First-principles data

Formula	Method	Remark	Result
Ni(001) deposited on YTaO4(010)	r2SCAN+rVV10	this method failed a lab check: a work of adhesion's change between two substrates	work of separation 1.13 J/m²; work of adhesion (at most twice the metal's surface energy) 1.13 J/m²; contact angle 128 degrees
Co(0001) deposited on Ti-terminated PbTiO3(100)	r2SCAN+rVV10	this method failed a lab check: a work of adhesion's change between two substrates	work of separation 1.70 J/m²; work of adhesion (at most twice the metal's surface energy) 1.70 J/m²; contact angle 110 degrees
CoGe(100) (C2/m) grown on InP(110) (F-43m)	r2SCAN+rVV10	this method failed a lab check: work of separation	work of separation 1.67 J/m²
MoP(10-10) (P-6m2) grown on Cu2MgSiS4(110) (Pmn2_1)	r2SCAN+rVV10	this method failed a lab check: work of separation	work of separation 0.61 J/m²